Formula & Space group & Case & observed & Method & Remark & Result \\
\hline
Cu5S4 & I-42m & - & - & r²SCAN with the coupling to phonons & - & linear specific heat coefficient at the r2SCAN level 17.35 mJ/(mol K²) \\
GdAlO3 perovskite & Pnma & - & formation enthalpy -1785 kJ/mol (perovskite, 298 K) & r²SCAN & - & heat of formation -3.58 eV/atom \\
Pd5CuZn4 & P4/mmm & - & - & r²SCAN & - & unscreened free-carrier plasma energy ħω_p 6.34 eV; smallest principal Drude plasma energy ħω_p 5.41 eV; −ε1/ε2 at 633 nm 0.67; solar absorptivity of the opaque material 33 %; light transmittance τv of a 10 nm layer 35 %; hyperbolic window width 0.00 eV \\
scheelite-type BaWO4 & I41/a & - & static permittivity 8.2 (ceramic, microwave) & r²SCAN & - & total (electronic + ionic) dielectric constant 8.7 \\
In2GaAlP4 & P3m1 & - & - & PBEsol+D3(BJ) & doubtful: it includes the strain energy of another functional's geometry & heat of formation -0.26 eV/atom \\
Ba2AgTl4Al3 & P-4m2 & - & - & BEEF-vdW & - & N(E) within ~0.2 eV of EF 0.444 states/eV per atom \\
Zr2Co2Zn & Immm & (112) surface & - & r²SCAN & - & work function φ 4.03 eV \\
Sr3AsP2 & P-62m & - & - & HSE06 & - & magnetic moment 0.00 μ_B/atom \\
monolayer PtSe2 on Ir(110) & - & - & - & r²SCAN+rVV10 & - & unrelaxed work of separation W_sep 2.038 J/m²; interfacial spacing 2.19 Å; contact work function 4.899 eV \\
La2CoSi3 & P6/mmm & - & - & r²SCAN & - & bulk modulus B0 85 GPa \\
P42/mnm TaO2(110) on Cmc21 Ag5SbS4(110) & - & - & - & r²SCAN+rVV10 with HSE06 band edges & this method failed a lab check: a barrier's change between two metals on one substrate & ΦBn 0.08 eV; ΦBp 1.40 eV \\
BaMg2As2O8 & R-3 & at 6 GPa & - & r²SCAN & - & frequency of the lowest Γ-point optical mode (negative values denote imaginary frequencies) 110.0 cm-1; mean high-frequency relative permittivity 3.117; direction-averaged n(0) 1.766; birefringence n∥ − n⊥ relative to the optic axis -0.020 \\
amorphous Si57H43 at 1.769 g/cm³ & - & - & - & r²SCAN+rVV10 & a learned potential made the glass & harmonic vibrational heat capacity per unit mass at 100 K 0.348 J/g·K; harmonic vibrational heat capacity per unit mass at 150 K 0.534 J/g·K; harmonic vibrational heat capacity per unit mass at 200 K 0.696 J/g·K; harmonic vibrational heat capacity per unit mass at 250 K 0.826 J/g·K; harmonic vibrational heat capacity per unit mass at 300 K 0.925 J/g·K; harmonic vibrational heat capacity per unit mass at 400 K 1.06 J/g·K \\
Mg2TeSe & Cm & - & - & r²SCAN and r²SCAN+rVV10 & signs depend on the cell's orientation & bare electronic contribution to r23 1.03 pm/V; bare electronic contribution to r42 1.03 pm/V; bare electronic contribution to r11 -1.18 pm/V; bare electronic contribution to r31 0.69 pm/V; bare electronic contribution to r53 0.69 pm/V; bare electronic contribution to r21 0.48 pm/V \\
chalcopyrite ZnGeAs2 & I-42d & Sb on Ge's site, in the growth that favours it most & - & r²SCAN with HSE06 band edges & further charges may be stable & defect formation energy at mid-gap 0.74 eV \\
Ag (111)/polar orthorhombic hafnia-structured HfO2 (100) interface & - & - & - & r²SCAN+rVV10 with HSE06 band edges & - & ΦBn 1.71 eV \\
Co2PtNi2 & C2/m & - & - & GGA-PBEsol & - & frequency of the lowest Γ-point optical mode (negative values denote imaginary frequencies) 158.8 cm-1 \\
NpNbO4 & C2/c & - & - & HSE06, on the structure from r²SCAN, of the electrons alone, at long wavelengths & - & optical birefringence 0.239; refraction index 2.390 \\
Tl3BeF5 & I4/mcm & - & - & r²SCAN & - & electron eff. mass (ab plane) 0.60 m_0; effective electron mass in the c direction 0.48 m_0 \\
KLaGe2O6 & Imm2 & - & - & BEEF-vdW & - & frequency of the lowest Γ-point optical mode (negative values denote imaginary frequencies) 38.84 cm-1 \\
BaIn4Sn3 & P4/mmm & - & - & r²SCAN & - & mean interband ε″ (800–2500 nm) 34 \\
RuPdSi & F-43m & - & - & PET-OMat-S (machine-learned potential) & - & heat of formation -0.43 eV/atom \\
Pd8ZnSi2 & C2/m & - & - & r²SCAN & - & unscreened free-carrier plasma energy ħω_p 4.86 eV; smallest principal Drude plasma energy ħω_p 4.67 eV; −ε1/ε2 at 633 nm 0.24; solar absorptivity of the opaque material 37 %; light transmittance τv of a 10 nm layer 28 %; hyperbolic window width 0.00 eV \\
CaY5Pd6 & Immm & - & - & r²SCAN & - & DOS(EF) 0.51 per eV per atom \\